| formula | symmetry | theory | result |
|---|---|---|---|
| BiOF | Pnma | hybrid DFT (HSE06) | volume of the unit cell 179.3 Å³; number of atoms in the cell 12 |
| Ba₃Sr₂Sc₄NbO₁₃ | P2/m | DFT (r2SCAN) | volume of the unit cell (23 atoms) 340.6 Å³ |
| NiCu3 | Pmm2 | OFR2 | volume of the unit cell 44.21 Å³; number of atoms in the cell 4 |
| intermetallic NiCu₂ | I4/mmm | DFT (LDA) | volume of the unit cell (Z = 2) 64.12 Å³ |
| Cs3KAuCl3 | P4/mmm | DFT (r2SCAN) | volume of the unit cell (8 atoms) 334.9 Å³; volume per atom 41.86 Å³ |
| Zn₂Si (zinc silicide) | Fm3̄m | PET-MAD-S 1.6 (machine-learned potential) | volume of the unit cell 202.5 Å³; number of formula units Z 4 |
| intermetallic V₂Fe₃Al | Cmmm | DFT (r2SCAN) | volume of the unit cell (12 atoms) 143.6 Å³; volume per atom 11.97 Å³ |
| Au₃TaSe₄ (gold tantalum selenide) | P4̄3m | SCAN | volume of the unit cell (Z = 1) 216.7 Å³ |
| intermetallic PdAu₃Cu₂Sn₈ | Pm | DFT (r2SCAN) | volume of the unit cell (Z = 1) 310.9 Å³; volume per atom 22.21 Å³ |
| PdNi3Ge2 | P4mm | DFT (r2SCAN) | volume of the unit cell (Z = 1) 77.25 Å³ |
| Sr2PtCd3Ga4 | P-4m2 | r2SCAN+SOC | volume of the unit cell 226.3 Å³; number of atoms in the cell 10 |
| intermetallic Ta₂Mo | P4/mmm | DFT (PBEsol) | volume of the unit cell (Z = 2) 100.5 Å³ |
| Ti₂WPdSi₄ (titanium tungsten palladium silicide) | Pm | DFT (PBEsol) | volume of the unit cell 115.0 Å³; number of formula units Z 1 |
| Ag₃Be₂AuSi₂Se₈ | P4̄ | DFT (r2SCAN) | volume of the unit cell (16 atoms) 356.0 Å³ |
| intermetallic YCuZn | C2/m | MACE-MPA-0 (machine-learned potential) | volume of the unit cell 229.1 Å³; number of atoms in the cell 12 |
| HfZr4C4 | I4/m | DFT (r2SCAN) | volume of the unit cell 260.3 Å³; number of atoms in the cell 18 |
| Ga₄AlP₅ (gallium aluminum phosphide) | R3m | DFT (PBEsol) | volume of the unit cell (hexagonal axes) 604.8 Å³; number of formula units Z 3 |
| CaPtMnSi2 | I-4m2 | DFT (r2SCAN) | volume of the unit cell 172.4 Å³; number of formula units Z 2 |
| TaNb₂AsSb₂ | Imm2 | SG4 | volume of the unit cell (Z = 4) 467.5 Å³; volume per atom 19.48 Å³ |
| CrV₃O₆ (chromium vanadium oxide) | P1 | r2SCAN+U | volume of the unit cell (Z = 1) 100.4 Å³ |
| ordered AuAlSe₁.₅Te₀.₅ | C2 | DFT (r2SCAN) | volume of the unit cell 411.5 Å³; number of atoms in the cell 16 |
| chalcopyrite ZnSiSb₂ | - | DFT (LDA) | volume of the unit cell (Z = 4) 424.9 Å³ |
| GdGaTeO6 | P-31c | DFT (PBE) | volume of the unit cell 233.1 Å³; number of formula units Z 2 |
| Ti₂Fe₃IrSi₂ (titanium iron iridium silicide) | Pn3̄m | DFT (r2SCAN) | volume of the unit cell 195.2 Å³; number of formula units Z 2 |
| Ga₃NPAs | P3m1 | DFT (PBEsol) | volume of the unit cell (6 atoms) 107.3 Å³; volume per atom 17.88 Å³ |
| intermetallic ZrCu₂Cd | Fm3̄m | DFT (r2SCAN) | volume of the unit cell 256.2 Å³; number of atoms in the cell 16; volume per atom 16.01 Å³ |
| intermetallic Nb₄Au | Fmmm | DFT (r2SCAN) | volume of the unit cell 355.6 Å³; number of formula units Z 4; volume per atom 17.78 Å³ |
| PbZn₄Se₅ (lead zinc selenide) | I4/mmm | MACE-MPA-0 (machine-learned potential) | volume of the unit cell 436.1 Å³; number of formula units Z 2 |
| MgAg₂F₈ (magnesium silver fluoride) | I422 | TM | volume of the unit cell (Z = 2) 276.2 Å³ |
| TiSiO₄ | I4̄m2 | DFT (PBEsol) | volume of the unit cell (12 atoms) 247.3 Å³ |
| LuOsPd | P1 | DFT (r2SCAN) | volume of the unit cell (Z = 13) 693.4 Å³ |
| CoTe₂ (cobalt telluride) | C2/m | r2SCAN+rVV10 | volume of the unit cell 390.1 Å³; number of atoms in the cell 18; volume per atom 21.67 Å³ |